With r2SCAN, we obtain for Y5InAl2 (I4/mcm, #140) a Vzz at the Al nucleus of 0.97 ×10²¹ V/m², an Al quadrupolar asymmetry parameter ηQ of 0.53, a magnitude of the Al quadrupole coupling constant of 3.45 MHz and a maximum aluminum nuclear quadrupole resonance (NQR) frequency of 0.987 MHz.
With r2SCAN+U+rVV10, we obtain for CrOCl (Pmmn) a Vzz at the Cr nucleus of -2.14 ×10²¹ V/m², a Cr quadrupolar asymmetry parameter ηQ of 0.19, a magnitude of the Cr quadrupole coupling constant of 7.76 MHz, a maximum chromium nuclear quadrupole resonance (NQR) frequency of 3.90 MHz, a Vzz at the O nucleus of -2.14 ×10²¹ V/m² and an O quadrupolar asymmetry parameter ηQ of 0.47.
With r2SCAN, we obtain for Hf3Au4Si2 (P-62m, #189) a Vzz at the Hf nucleus of 5.05 ×10²¹ V/m², a magnitude of the Hf quadrupole coupling constant of 412 MHz, a maximum hafnium nuclear quadrupole resonance (NQR) frequency of 83.4 MHz and a Si quadrupolar asymmetry parameter ηQ of 0.00.
With r2SCAN+rVV10, we obtain for Na2AgScI6 (R3, #146) a Vzz at the Ag nucleus of 13.2 ×10²¹ V/m², an Ag quadrupolar asymmetry parameter ηQ of 0.00, a Vzz at the Sc nucleus of 0.071 ×10²¹ V/m², a Sc quadrupolar asymmetry parameter ηQ of 0.00, a magnitude of the Sc quadrupole coupling constant of 0.377 MHz and a maximum scandium nuclear quadrupole resonance (NQR) frequency of 0.081 MHz.
Calculations on Ba6Sn2N (P21/c) with r2SCAN yield a Vzz at the Sn nucleus of -3.48 ×10²¹ V/m², a Sn quadrupolar asymmetry parameter ηQ of 0.95, a Vzz at the N nucleus of -0.096 ×10²¹ V/m², a N quadrupolar asymmetry parameter ηQ of 0.76, a magnitude of the N quadrupole coupling constant of 0.048 MHz and a maximum nitrogen nuclear quadrupole resonance (NQR) frequency of 0.045 MHz.
With r2SCAN, we obtain for Ba3CaRuO6 (R-3c) a Vzz at the O nucleus of 6.39 ×10²¹ V/m², an O quadrupolar asymmetry parameter ηQ of 0.48, a magnitude of the O quadrupole coupling constant of 3.96 MHz and a maximum oxygen nuclear quadrupole resonance (NQR) frequency of 1.14 MHz.
Calculations on Fe2AlSi (Pm-3m, #221) with r2SCAN yield a Vzz at the Fe nucleus of 0.20 ×10²¹ V/m² and a Fe quadrupolar asymmetry parameter ηQ of 0.00.
With r2SCAN, we obtain for Ca2Pt3CuSi4 (P-4m2, #115) a Vzz at the Ca nucleus of 1.27 ×10²¹ V/m², a Ca quadrupolar asymmetry parameter ηQ of 0.35, a magnitude of the Ca quadrupole coupling constant of 1.25 MHz, a maximum calcium nuclear quadrupole resonance (NQR) frequency of 0.264 MHz, a Vzz at the Cu nucleus of 1.22 ×10²¹ V/m² and a Cu quadrupolar asymmetry parameter ηQ of 0.00.
With r2SCAN, we obtain for BaSr2In2O6 (I4mm, #107) a Vzz at the Ba nucleus of -11.6 ×10²¹ V/m², a Ba quadrupolar asymmetry parameter ηQ of 0.00, a magnitude of the Ba quadrupole coupling constant of 66.4 MHz and a maximum barium nuclear quadrupole resonance (NQR) frequency of 33.2 MHz.
Calculations on Y12Ni6Pb (Im-3, #204) with r2SCAN yield a Vzz at the Y nucleus of -4.07 ×10²¹ V/m², an Y quadrupolar asymmetry parameter ηQ of 0.10, a Vzz at the Ni nucleus of -5.98 ×10²¹ V/m², a Ni quadrupolar asymmetry parameter ηQ of 0.86, a magnitude of the Ni quadrupole coupling constant of 23.4 MHz and a maximum nickel nuclear quadrupole resonance (NQR) frequency of 13.1 MHz.
With r2SCAN, we obtain for Hf2Ni2Al (Cmmm) a Vzz at the Hf nucleus of -8.27 ×10²¹ V/m², a Hf quadrupolar asymmetry parameter ηQ of 0.56, a magnitude of the Hf quadrupole coupling constant of 674 MHz, a maximum hafnium nuclear quadrupole resonance (NQR) frequency of 140 MHz, a Vzz at the Ni nucleus of 6.69 ×10²¹ V/m² and a Ni quadrupolar asymmetry parameter ηQ of 0.20.
Calculations on La2RhPt7P (Amm2) with r2SCAN yield a Vzz at the P nucleus of 4.51 ×10²¹ V/m² and a P quadrupolar asymmetry parameter ηQ of 0.74.